DFT results

Compound; Space group; Functional; Sommerfeld coefficient γ in r2SCAN [mJ/(mol K²)]
Nb4KO6; P4/mmm, No. 123; r²SCAN with the coupling to phonons; 10.93